Simulation summary

Within r2SCAN meta-GGA, GaNb₂TiC₂ [P6₃/mmc, #194] is found to have a volume of the conventional unit cell (12 atoms) of 155.8 Å³.
AlSI [C2/m, #12] was studied in r2SCAN+rVV10, where its volume of the conventional unit cell (Z = 4) equals 357.2 Å³.
rock-salt yttrium monoselenide [Fm-3m, #225] was studied in DFT-LDA, where its volume of the conventional unit cell equals 179.1 Å³ and its number of formula units Z equals 4.
Zn₃Hg₃Se₂S₂Te₂ [Cm, #8] was studied in Stillinger-Weber (force field), where its volume of the conventional unit cell equals 628.7 Å³ and its number of atoms in the cell equals 24.
Within DFT (PBE), ordered Ga₀.₇₅Al₀.₂₅N [P3m1, #156] is found to have a volume of the conventional unit cell (8 atoms) of 92.73 Å³ and a volume per atom of 11.59 Å³.
Within r2SCAN meta-GGA, ordered Ba₀.₅Sr₀.₅B₂C₂ [I422, #97] is found to have a volume of the conventional unit cell (20 atoms) of 253.4 Å³.
AgAu2Zn [Immm] was studied in r2SCAN meta-GGA, where its volume of the conventional unit cell (8 atoms) equals 133.1 Å³.
CuSi₂P₃ [Cm, #8] was studied in SOGGA, where its volume of the conventional unit cell equals 210.3 Å³, its number of atoms in the cell equals 12 and its volume per atom equals 17.52 Å³.
Within DFT (PBEsol), Si2Ge3 [R3m] is found to have a volume of the conventional unit cell (hexagonal axes) of 647.0 Å³ and a number of formula units Z of 6.
Within DFT (PBE), TaNa₄O₄Cl [C2/c, #15] is found to have a volume of the conventional unit cell of 625.2 Å³, a number of atoms in the cell of 40 and a volume per atom of 15.63 Å³.
Within HSE06 hybrid DFT, BiScNa₂S₄ [P2/m, #10] is found to have a volume of the conventional unit cell (8 atoms) of 176.7 Å³.
Within r2SCAN meta-GGA, GaZn₂NaTe₄ [I-4, #82] is found to have a volume of the conventional unit cell (16 atoms) of 499.2 Å³.
Within r2SCAN meta-GGA, Zr2Mo3WN6 [Cm] is found to have a volume of the conventional unit cell (24 atoms) of 259.2 Å³.
Within r2SCAN meta-GGA, CrMgON [P4/mmm, #123] is found to have a volume of the conventional unit cell (Z = 1) of 36.96 Å³.
SnHgLu [F-43m, #216] was studied in DFT (PBEsol), where its volume of the conventional unit cell equals 311.7 Å³ and its number of formula units Z equals 4.
Within LAK, A15 IrV₃ [Pm-3n, #223] is found to have a volume of the conventional unit cell of 110.4 Å³, a number of formula units Z of 2 and a volume per atom of 13.80 Å³.
ScLa₂Si₂ [P4/mbm, #127] was studied in r2SCAN meta-GGA, where its volume of the conventional unit cell (10 atoms) equals 255.5 Å³.
Within WC, MgZr [Pm-3m, #221] is found to have a volume of the conventional unit cell of 42.56 Å³ and a number of atoms in the cell of 2.
FeBSi [C2/m, #12] was studied in MACE-MPA-0 (machine-learned potential), where its volume of the conventional unit cell equals 117.9 Å³, its number of atoms in the cell equals 12 and its volume per atom equals 9.827 Å³.
Within r2SCAN meta-GGA, CuPt₁₂Co₆ [R-3, #148] is found to have a volume of the conventional unit cell (hexagonal axes, Z = 3) of 798.0 Å³.
Pd₈CoZrSc₂ [P4/mmm, #123] was studied in r2SCAN meta-GGA, where its volume of the conventional unit cell (Z = 1) equals 187.1 Å³.
Within DFT (PBEsol), Cd₃ZnTe₄ [P-43m, #215] is found to have a volume of the conventional unit cell of 258.0 Å³ and a number of formula units Z of 1.
K₂IF₇ [C2/c, #15] was studied in r2SCAN meta-GGA, where its volume of the conventional unit cell (Z = 4) equals 645.6 Å³ and its volume per atom equals 16.14 Å³.
Within DFT (PBEsol), ordered In₀.₆Al₀.₄As [Imm2, #44] is found to have a volume of the conventional unit cell (20 atoms) of 517.0 Å³.
Zr₃Hf₂N₅ [I4/mmm, #139] was studied in r2SCAN meta-GGA, where its volume of the conventional unit cell equals 237.4 Å³ and its number of formula units Z equals 2.
alpha-beryllium oxide was studied in r2SCAN meta-GGA, where its volume of the conventional unit cell (4 atoms) equals 27.51 Å³ and its volume per atom equals 6.878 Å³.
PbSnGe₃SiN₈ [Pm, #6] was studied in PET-OMat-S (machine-learned potential), where its volume of the conventional unit cell (14 atoms) equals 191.8 Å³.
BaLi₂P₂ [I4/mmm, #139] was studied in WC, where its volume of the conventional unit cell (Z = 2) equals 196.2 Å³.
Within SevenNet-0 (machine-learned potential), GaBaBO₃F₂ [P-62c, #190] is found to have a volume of the conventional unit cell (16 atoms) of 209.4 Å³.
Within DFT (PBEsol), Ba4Ru4AsP3F4 [I4mm] is found to have a volume of the conventional unit cell of 620.8 Å³ and a number of formula units Z of 2.
Within HSE06 hybrid DFT, BiSn₃Cd₂Au₄Sb₂ [I-42m, #121] is found to have a volume of the conventional unit cell (24 atoms) of 603.2 Å³ and a volume per atom of 25.13 Å³.
Within r2SCAN meta-GGA, SnAgZr [P6₃mc, #186] is found to have a volume of the conventional unit cell (Z = 2) of 124.3 Å³.